Computed values

Within optB88-vdW, MgSc2Ir (Fm-3m) is found to have a unit cell volume of 296.6 Å³, a number of atoms in the cell of 16 and a volume per atom of 18.54 Å³. Within PET-OMat-S (machine-learned potential), intermetallic Ni3Pd3AgBi (Amm2) is found to have a cell volume of 240.5 Å³ and a number of atoms in the cell of 16. Within LDA, Li2PbF6 (lithium hexafluoroplumbate) (P-31m) is found to have a unit-cell volume (Z = 1) of 96.93 Å³ and a volume per atom of 10.77 Å³. Within rev-vdW-DF2, CdAs2Cl2 (R-3m) is found to have a volume of the unit cell (hexagonal axes) of 383.1 Å³, a number of formula units Z of 3 and a volume per atom of 25.54 Å³. CuAu-ordered Ga2AsP was studied in PBE, where its volume of the conventional unit cell equals 88.94 Å³ and its number of formula units Z equals 1. Within PET-OMat-S (machine-learned potential), CuMnSe2 (P3m1) is found to have a cell volume of 89.72 Å³, a number of formula units Z of 1 and a volume per atom of 22.43 Å³. SnSi2CGe2 (I-4m2) was studied in LAK, where its unit cell volume (12 atoms) equals 239.3 Å³ and its volume per atom equals 19.94 Å³. Within LDA, L12 TiCo3 (Pm-3m) (remark: doubtful) is found to have a unit cell volume of 42.45 Å³, a number of atoms in the cell of 4 and a volume per atom of 10.61 Å³. Within r2SCAN+D3(BJ), BiSbSeTe2 (P2/m) is found to have a conventional cell volume (Z = 2) of 319.9 Å³. LaY3Ge2Mo2O16 (C2) was studied in MACE-MPA-0 (machine-learned potential), where its conventional cell volume (Z = 2) equals 612.3 Å³. Within PET-OMat-S (machine-learned potential), intermetallic MoNiCu2 (P4mm) is found to have a unit-cell volume of 50.12 Å³ and a number of formula units Z of 1. Within PET-OMAD-S (machine-learned potential), BGaAs2 (P-4m2) is found to have a cell volume V (Z = 1) of 71.21 Å³. Within r²SCAN, Sr4YSc7O16 (Pm) is found to have a volume of the conventional unit cell of 357.0 Å³ and a number of formula units Z of 1. SrVP2 (I4/mmm) was studied in PET-OMat-S (machine-learned potential), where its unit cell volume equals 316.3 Å³ and its number of atoms in the cell equals 16. Within PET-OMat-S (machine-learned potential), titanium tantalum silicide (TiTaSi4) (Amm2) is found to have a volume of the conventional unit cell of 176.3 Å³ and a number of atoms in the cell of 12. Within MACE-MPA-0 (machine-learned potential), intermetallic Y5Pd4In (P4/mmm) is found to have a volume of the conventional unit cell (Z = 1) of 228.6 Å³. K2Ce2PuS6 (C2/m) was studied in r2SCAN+rVV10, where its conventional cell volume (Z = 2) equals 646.1 Å³. Within PBEsol, intermetallic FeRu (P63/mmc) is found to have a cell volume (4 atoms) of 47.84 Å³ and a volume per atom of 11.96 Å³. Within HSE06+D3, C10H34N4Rb2O22P4 (P-1) is found to have a unit cell volume (76 atoms) of 717.3 Å³. lanthanum manganese titanium oxide (LaMn3Ti4O12) (Im-3) was studied in r2SCAN+U, where its conventional cell volume equals 437.2 Å³ and its number of formula units Z equals 2. intermetallic Sr2PdGa3 (P63/mmc) was studied in PET-MAD-S 1.6 (machine-learned potential), where its volume of the unit cell equals 262.2 Å³, its number of atoms in the cell equals 12 and its volume per atom equals 21.85 Å³. VCo3 (Pm-3m) was studied in PET-OMat-S (machine-learned potential), where its unit-cell volume equals 43.46 Å³ and its number of atoms in the cell equals 4. Sc3SbBi2 (P-3m1) was studied in OFR2, where its volume of the conventional unit cell equals 155.2 Å³ and its number of formula units Z equals 1. Mg4Te2SeS (I-42m) was studied in r2SCAN+rVV10, where its unit cell volume equals 455.8 Å³, its number of formula units Z equals 2 and its volume per atom equals 28.49 Å³. Within TM, intermetallic Ti3Rh2In3 (P-62m) is found to have a volume of the unit cell (8 atoms) of 139.2 Å³. Within r²SCAN, intermetallic CaMg5Bi4 (P-3m1) is found to have a conventional cell volume of 289.3 Å³ and a number of formula units Z of 1. Within r2SCAN+rVV10, Cs2SbCl6 (I41/amd) is found to have a volume of the unit cell (72 atoms) of 2195 Å³ and a volume per atom of 30.48 Å³. Pd2GaPb3 (Fmm2) was studied in HSEsol, where its unit-cell volume (Z = 4) equals 503.7 Å³ and its volume per atom equals 20.99 Å³. Within SevenNet-l3i5 (machine-learned potential), AgInO2 (silver indium oxide) (P4/mmm) is found to have a cell volume of 102.2 Å³ and a number of formula units Z of 1. Within r2SCAN-L, Au3PS4 (P-43m) is found to have a unit cell volume of 173.1 Å³ and a number of formula units Z of 1. Pd4GeSi (P4/mmm) was studied in r2SCAN-L, where its volume of the conventional unit cell equals 97.51 Å³ and its number of formula units Z equals 1. InAl2AsTe3 (Pmm2) was studied in PBE, where its unit cell volume (Z = 1) equals 222.7 Å³ and its volume per atom equals 31.81 Å³.